Task: estimate the r²SCAN result for Y6AsP3S2 (space group C2/m).
Answer: G-modulus 62.9 GPa, modulus of elasticity in tension 153 GPa, Poisson's coefficient ν 0.22, calculated density 4.68 g/cm³, K 90.8 GPa and universal anisotropy index A^U 0.49

Q: What does r²SCAN give for Pd3MgY2Ge4 (space group P-4m2)?
A: The zz component of the Y electric-field-gradient tensor in its principal axis system is 5.43 ×10²¹ V/m², the asymmetry parameter of the electric field gradient at Y is 0.23, the zz component of the Mg electric-field-gradient tensor in its principal axis system is -0.28 ×10²¹ V/m², the asymmetry parameter of the electric field gradient at Mg is 0.00, the size of the Mg NMR quadrupolar coupling CQ is 1.34 MHz and the highest pure quadrupole resonance frequency of magnesium is 0.403 MHz.

Q: What does GGA-PBEsol give for In3AlZn4La4 (space group Pm)?
A: The DOS within ~0.4 eV of EF is 0.648 states/eV per atom, the shear modulus (VRH average) is 37.29 GPa, the VRH Young's modulus is 92.28 GPa, the max. Γ phonon freq. (computed cell) is 266.2 cm-1, the excess enthalpy over a mechanical mixture of C2/m LaZnAl and C2/m LaZnIn is 3.621 meV per atom and the νH is 0.237.

Task: estimate the r²SCAN result for Pt with N in solid solution (800 K).
Answer: segregation energy at the most favourable site -0.796 eV and solute-induced volume change ΔV per solute atom 11.075 Å^3

Q: What does r²SCAN give for La2NiB10 (space group Pbam)?
A: The size of the Ni NMR quadrupolar coupling CQ is 20.2 MHz and the highest pure quadrupole resonance frequency of nickel is 11.2 MHz.

Q: What does r2SCAN+rVV10 with HSE06 band edges give for the point defect N_Se in Ge3SeS2 (space group P21/m) (in the growth that favours it most)?
A: The formation energy with the Fermi level at midgap is 1.17 eV.

Q: What does r²SCAN give for RuTaAs (space group F-43m)?
A: The powder d_eff is 28.1 pm/V, the maximum SHG coefficient d for parallel pump and harmonic polarizations is 38.4 pm/V, the refractive index n is 4.239 and the Miller's ratio is 0.006 pm/V.

Task: estimate the r2SCAN shifted to the HSE06 gap result for ZnAgAsS3 (space group Cc).
Answer: long-wavelength refractive index 2.67, electronic contribution to the dielectric constant 7.11, index of refraction n for 589 nm light 2.88, birefringence in the long-wavelength limit 0.198, Δn(589 nm) 0.261 and νd 9.1

Task: estimate the r²SCAN result for Pt3YGe (space group P4mm).
Answer: single-crystal elastic constant C11 211 GPa, single-crystal elastic constant C12 105 GPa, single-crystal elastic constant C13 89.2 GPa, single-crystal elastic constant C33 200 GPa, single-crystal elastic constant C44 36.8 GPa and single-crystal elastic constant C66 94.8 GPa

Q: What does r2SCAN+rVV10 give for a-La0.57Ta0.37Ba0.06O1.84 (remark: a learned potential made the glass)?
A: The mass density (ρ) is 7.04 g/cm³.

Q: What does a learned potential, on a structure that the potential relaxed and DFT didn't give for Sn4Ge13 (space group C2)?
A: The volume of the MLFF-optimized structure without DFT optimization is 26.05 Å^3/atom, the energy of formation ΔEf from a machine-learned interatomic potential at the geometry optimized with that potential rather than DFT is 0.177 eV/atom and the machine-learned force field energy above the hull of competing phases (MLFF-optimised geometry, not optimised by DFT) is 177 meV per atom.

Task: estimate the GGA-PBEsol result for Al2GaAs3 (space group P3m1) (+1% biaxial strain in the (10-10) plane).
Answer: atomic volume 23.2 Å^3/atom

Task: estimate the TM result for RuBC (space group Pmm2) (1 + 1 superlattice).
Answer: DOS within ~0.4 eV of EF 0.662 states/eV per atom

Q: What does PET-MAD-S 1.6 (machine-learned potential) give for Bi3Au3Ba (space group P63/m) (remark: without LO-TO splitting)?
A: The highest phonon wavenumber at q = 0 (without LO–TO splitting) is 107 cm-1.

Task: estimate the r²SCAN result for Pt3Ru2 (space group R-3m) (+2.4% biaxial strain in the (0001) plane, other dimensions held).
Answer: frequency of the lowest Γ-point optical mode (negative values denote imaginary frequencies) 47.01 cm-1

Task: estimate the r2SCAN+rVV10 result for InSe (space group I41/a).
Answer: atomic volume 32.4 Å^3/atom